DFT results

formula & symmetry & system & theory & depth of empty surface states below the conduction band minimum [eV] & mean in-plane tensile surface stress [N/m] \\
\hline
Bi2In4S9(101) surface & #11 & terminated by Bi over S & r2SCAN+rVV10 & 1.14 & 0.2 \\
MgFeAlO4 & P4122 & (100) surface, ending in half a plane of Fe over 2 O & r2SCAN+U & 0.15 & 0.6 \\
La4N2Se2S & C2/m & (010) surface, ending in La4N2Se2S over La4N2Se2S & r²SCAN & 0.11 & -0.2 \\